When tetragonal Ag2 S4 Sn1 Zn1 (space group I4̄) is calculated with HSE06 hybrid DFT, the high-frequency dielectric constant ε_∞ is 5.96, the optical index n is 2.44, the birefringence is 0.026, the reflectivity below the band gap is 0.176 and the high-frequency polarizability α_∞ is 27.4 Å³ per formula unit.